We ran r2SCAN on CdZn7Se2Te6 in Pmm2 and found that its volume of the conventional unit cell (16 atoms) is 444.9 Å³.

When TiRh2Zn in Pmmm is calculated with r2SCAN, the volume of the conventional unit cell (4 atoms) is 55.78 Å³.